Simulation summary

Bi3Al3Y10 in P-62m | r2SCAN | total spin mag. moment incl. SO coupling: 1.02 μB per formula unit
Pd6FeNa in Fm-3m, double counting: fixed, bands: r2scan, kelvin: 600 | r2SCAN+DMFT at 600 K with a fixed double counting | percentage of magnetic-ion-derived states at the poorer edge of the DMFT gap E_g, reported as 0 if E_g is zero or set by a wide band: 0.00 % | mean long-time local moment on iron in dynamical mean-field theory: 3.01 μ_B
Rh2YbSiP in I4mm | r2SCAN | rhodium electric field gradient (V_zz): -1.43 ×10²¹ V/m² | electric field gradient asymmetry η at the rhodium nucleus: 0.44 | silicon electric field gradient (V_zz): 1.54 ×10²¹ V/m² | electric field gradient asymmetry η at the silicon nucleus: 0.00 | phosphorus electric field gradient (V_zz): 1.93 ×10²¹ V/m² | electric field gradient asymmetry η at the phosphorus nucleus: 0.00
β-AlGaO3/β-Al0.5In0.25Ga1.25O3, (010) orientation, at the in-plane lattice constant of β-Ga2O3 | a dielectric-dependent hybrid + spin-orbit coupling | barrier height for electrons going from β-AlGaO3 to β-Al0.5In0.25Ga1.25O3: -0.854 eV | theoretical band gap E_g of β-AlGaO3: 6.116 eV | theoretical band gap E_g of β-Al0.5In0.25Ga1.25O3: 5.172 eV
β-AuTi3, Pb(Au), 1 in 8 | r2SCAN | near-Fermi-level density of states (DOS, window half-width ≈ 0.4 eV): 0.956 states/eV per atom
La4MnSi3O13 in P63 | r2SCAN+U | Si–O nearest-neighbor distance: 1.62 Å | Mn–O nearest-neighbor distance: 2.24 Å | La–O nearest-neighbor distance: 2.32 Å
VHg3O2F6 in C2/m | r2SCAN+U+rVV10 | V–F nearest-neighbor distance: 1.85 Å | Hg–O nearest-neighbor distance: 2.01 Å
hexagonal perovskite Ru2MgBa3O9 | r2SCAN | ⟨V_Bader⟩(Ba): 21.8 Å3 | ⟨V_Bader⟩(Mg): 4.6 Å3 | ⟨V_Bader⟩(Ru): 9.7 Å3 | ⟨V_Bader⟩(O): 12.8 Å3
ScCo3Ca6O12 in C2 | r2SCAN+U | band gap pressure coefficient: -2.6 meV/GPa | theoretical bandgap volume deformation potential α_V: 0.37 eV | theoretical derivative of the smallest direct gap with respect to ln V: 0.40 eV | volume dependence of the magnetic moment, ∂ln m/∂ln V: 0.16 | inverse volume compressibility: 142 GPa
ZnPdCa4 in P4/mmm | r2SCAN | real part of the relative permittivity at 633 nm: -9.3 | imaginary permittivity ε″ at 633 nm: 6.7
1T-LiTiS2 in P-3m1 | r2SCAN + spin-orbit coupling | titanium orbital moment m_orb for S ∥ c: -0.011 μ_B | Ti orbital magnetic moment (spin quantization axis along a): -0.014 μ_B
AlRu3Ti2 in P4/mmm, +3.6% biaxial strain in the (001) plane, other dimensions held | AM05 (remark: doubtful) | near-Fermi-level density of states (DOS, window half-width ≈ 0.2 eV): 0.510 states/eV per atom
Au2Ca3Si4 in C2/m | r2SCAN | G: 40.3 GPa | Young's modulus: 102 GPa | Poisson's ratio: 0.27 | density: 5.36 g cm⁻³ | inverse volume compressibility: 68.1 GPa | universal anisotropic index: 0.66
Sc6CO2N2 in C2/m | r2SCAN | carbon electric field gradient (V_zz): 0.59 ×10²¹ V/m² | electric field gradient asymmetry η at the carbon nucleus: 0.55 | oxygen electric field gradient (V_zz): -0.80 ×10²¹ V/m² | electric field gradient asymmetry η at the oxygen nucleus: 0.30 | unsigned quadrupole coupling constant (QCC) of O: 0.495 MHz | highest nuclear quadrupole resonance frequency of oxygen: 0.146 MHz
YRh2 in P63/mmc, (11-24) surface | r2SCAN | surface energy per unit area: 1.89 J/m²
Zn2AsAt in I-42d | r2SCAN shifted to the HSE06 gap + spin-orbit coupling | refractive index in the long-wavelength limit: 2.84 | optical dielectric constant: 8.07 | 589 nm refractive index: 3.17 | double refraction at long wavelengths: 0.044 | optical anisotropy Δn (589 nm): 0.019 | direct absorption edge (α = 1 μm⁻¹): 1.30 eV
amorphous TeO2, Ge on Te's site | HSE06 (remark: this method missed its lab check; a learned potential made the glass; only 2 of 6 sites gave a value) | std. dev. over sites, vertical level vs. VBM, -1 → 0: 0.34 eV | std. dev. over sites, vertical level vs. VBM, -1 → -2: 0.25 eV | std. dev. over sites, vertical level vs. VBM, -2 → -1: 0.06 eV
InAl2BNP3 in Cm | MACE-MPA-0 (machine-learned potential) | speed of sound (shear waves, polycrystal): 3.067 km/s | θ_D from elastic constants: 396.3 K
InPd6Sr12 in Im-3 | r2SCAN | net spin moment: 0.14 μB/atom
Sc2SiO5 in Cmc21 | PBEsol | cell volume per atom: 11.4 Å³/atom
Ta2Co in I4/mcm | HSE03 (remark: without LO-TO splitting) | maximum zone-center phonon frequency (no LO-TO splitting): 328 cm-1
P63/mmc YCuO2(10-10) on top of F-43m AlP(110) | r2SCAN+rVV10 | interface separation energy: 1.17 J/m² | shortest interfacial contact distance: 1.79 Å | interface dipole potential: -1.43 eV
Al2GeSe in I-42d | r2SCAN | avg. on-site spring constant k of Al: 137 N/m | avg. on-site spring constant k of Ge: 182 N/m | avg. on-site spring constant k of Se: 116 N/m
CoNiGeO4 in P4122 | r2SCAN+U | Ni 3d electron count per atom (filled states): 8.2 | Ni 3d-band center vs. VBM (occupied states): -2.72 eV | Co 3d electron count per atom (filled states): 7.2 | Co 3d-band center vs. VBM (occupied states): -2.81 eV | Ge 4s electron count per atom (filled states): 0.6 | Ge 4s-band center vs. VBM (occupied states): -8.48 eV
WTiN3 in P2/m | r2SCAN | formation energy per atom: -1.00 eV/atom
PtSiS in Pca21 | r2SCAN (remark: signs depend on the cell's orientation) | Pockels coefficient r23: 0.45 pm/V | Pockels coefficient r33: -0.45 pm/V | Pockels coefficient r13: 0.15 pm/V | Pockels coefficient r42: -0.03 pm/V | Pockels coefficient r51: 0.00 pm/V
Cu3PSe4 in Pmn21, Li on Cu's site, site 2a at 0 0.15 0, in the growth that favours it most | r2SCAN with HSE06 band edges | formation energy (charge 0, Fermi level at VBM): 0.07 eV | formation energy (charge -2, Fermi level at VBM): 2.45 eV
K3Na3GeI8 in R-3m | r2SCAN+rVV10 | E_hull: 21 meV/atom | cohesive energy per atom: 2.76 eV/atom | density: 3.62 g cm⁻³ | formation energy per atom including spin-orbit coupling: -1.294 eV/atom
BiCaF5 in P21/c | r2SCAN | effective mass of electrons at an angle of 7° to the crystallographic a axis: 0.69 m_0 | electron mass 7° off the ab-plane normal: 0.88 m_0 | effective electron mass in the b direction: 1.5 m_0
Cu3Mo2O10H2 in P-1 | r2SCAN | elastic modulus c45: -1.4 GPa | elastic modulus c46: 2.4 GPa | elastic modulus c56: 3.3 GPa
MgLi2Cl4 in Cmmm | ωB97X | theoretical VBM–CBM gap: 12.24 eV
L12 CrNi3 in Pm-3m, +1% uniaxial strain along [001] | MEAM (force field) | energy difference ΔE with respect to the unstrained lattice: 0.431 meV/atom | uniaxial stress σ (positive in tension): 1.258 GPa